PbMo6Se8 (R-3) by r²SCAN+rVV10 -> unit-cell volume (hexagonal axes, Z = 3) 951.7 Å³
GaAlF6 (R-3) by r2SCAN -> unit-cell volume (hexagonal axes) 266.4 Å³, number of formula units Z 3